Calculated properties

Compound	Space group	Theory	Cell volume [Å³]	Number of atoms in the cell
AlB₄Co	Cmmm, No. 65	r2SCAN	194.6	24